Task: estimate the HSE06+D3 result for sursassite Mn2Al3Si3O11(OH)3 (remark: D3 may have made this false).
Answer: unit cell volume (Z = 2) 444.0 Å³

Q: What does SevenNet-0 (machine-learned potential) give for Sc4TaTiCo6 (space group I4/mmm, #139)?
A: The unit cell volume (Z = 2) is 355.3 Å³ and the volume per atom is 14.80 Å³.

Task: estimate the PET-OMat-S (machine-learned potential) result for ScCl2 (space group Fm-3m, #225).
Answer: unit cell volume (Z = 4) 267.2 Å³

Q: What does PBEsol give for Ni5AuSn6 (space group R-3, #148)?
A: The unit cell volume (hexagonal axes) is 634.3 Å³ and the number of atoms in the cell is 36.

Task: estimate the HSE06 result for Ag2Zn3 (space group P-3m1, #164).
Answer: unit cell volume 89.41 Å³ and number of formula units Z 1

Q: What does r2SCAN+rVV10 give for Na3Cd2USe6 (space group C2/m, #12)?
A: The unit cell volume is 579.4 Å³ and the number of atoms in the cell is 24.

Task: estimate the r2SCAN+U result for MnCrGeO6 (space group Pm, #6).
Answer: unit cell volume (Z = 2) 168.7 Å³ and volume per atom 9.370 Å³

Task: estimate the r2SCAN result for Ba8Al16O31 (space group P312, #149).
Answer: unit cell volume 828.9 Å³ and number of formula units Z 1

Q: What does r2SCAN give for TaAl5 (space group Amm2, #38)?
A: The unit cell volume is 192.9 Å³ and the number of formula units Z is 2.

Q: What does PET-OMat-S (machine-learned potential) give for MoPtAu (space group Cmmm, #65)?
A: The unit cell volume is 194.5 Å³, the number of formula units Z is 4 and the volume per atom is 16.21 Å³.

Task: estimate the r2SCAN result for NpO3 (space group R-3c, #167).
Answer: unit cell volume (hexagonal axes) 404.4 Å³ and number of atoms in the cell 24

Task: estimate the PET-OMat-S (machine-learned potential) result for WTi (space group Imma, #74).
Answer: unit cell volume 131.0 Å³, number of formula units Z 4 and volume per atom 16.37 Å³

Task: estimate the PET-MAD-S 1.6 (machine-learned potential) result for ZnHfN2 (space group R-3m, #166).
Answer: unit cell volume (hexagonal axes, 12 atoms) 131.9 Å³

Task: estimate the PET-OMat-S (machine-learned potential) result for Sr3La3AlGa2Si3 (space group C2, #5).
Answer: unit cell volume 679.3 Å³, number of formula units Z 2 and volume per atom 28.30 Å³

Task: estimate the r2SCAN+rVV10 result for C14H15ClCuN2O7 (space group P-1, #2).
Answer: unit cell volume 744.8 Å³ and number of formula units Z 2

Task: estimate the r2SCAN result for VWN2 (space group Pbcm, #57).
Answer: unit cell volume 157.1 Å³, number of formula units Z 4 and volume per atom 9.820 Å³

Q: What does PBE+U give for Eu4Al2Si3 (space group P63/mmc)?
A: The unit cell volume is 460.8 Å³, the number of formula units Z is 2 and the volume per atom is 25.60 Å³.

Task: estimate the r2SCAN+D3(BJ) result for Zr2TiSnS6Se2 (space group Cm, #8).
Answer: unit cell volume 548.8 Å³ and number of formula units Z 2

Task: estimate the SevenNet-l3i5 (machine-learned potential) result for ordered MgAl0.5Ga1.5O4 (space group R-3m, #166).
Answer: unit cell volume (hexagonal axes) 442.4 Å³ and number of atoms in the cell 42

Q: What does r2SCAN give for Pb2BiAlS5 (space group Cmc21, #36)?
A: The unit cell volume is 882.0 Å³ and the number of atoms in the cell is 36.

Task: estimate the WC result for BaPbH6 (space group R-3m, #166).
Answer: unit cell volume (hexagonal axes, Z = 3) 313.7 Å³

Task: estimate the PBEsol result for La2NSeF (space group C2/m, #12).
Answer: unit cell volume (20 atoms) 428.8 Å³ and volume per atom 21.44 Å³

Task: estimate the PBEsol result for Na3YCl6 (space group Fm-3m).
Answer: unit cell volume 1144 Å³ and number of formula units Z 4

Task: estimate the MACE-MPA-0 (machine-learned potential) result for B20 PtAl (space group P213, #198).
Answer: unit cell volume (8 atoms) 117.3 Å³

Q: What does r2SCAN+rVV10 give for CsTc3Se4Br2 (space group P21/c, #14)?
A: The unit cell volume is 1092 Å³ and the number of formula units Z is 4.

Task: estimate the PBEsol result for Ga2Al6N6AsP (space group Cm).
Answer: unit cell volume 413.9 Å³ and number of formula units Z 2

Task: estimate the PET-MAD-S 1.6 (machine-learned potential) result for GaAlB3N5 (space group R3m, #160).
Answer: unit cell volume (hexagonal axes) 235.3 Å³ and number of formula units Z 3

Task: estimate the HSE06 result for Co3InN (space group Pm-3m).
Answer: unit cell volume 55.43 Å³ and number of atoms in the cell 5

Q: What does vdW-DF-cx give for Pd2TiIn (space group Fm-3m, #225)?
A: The unit cell volume is 258.6 Å³ and the number of formula units Z is 4.

Task: estimate the r2SCAN result for Cs2GeBr5I (space group I4mm, #107).
Answer: unit cell volume (18 atoms) 665.3 Å³

Q: What does LDA give for ordered Ga0.5Al0.5As0.5P0.25Sb0.25 (space group P2, #3)?
A: The unit cell volume is 184.6 Å³, the number of atoms in the cell is 8 and the volume per atom is 23.07 Å³.

Task: estimate the PBEsol result for NaSbN2 (space group R-3m, #166).
Answer: unit cell volume (hexagonal axes, Z = 3) 151.5 Å³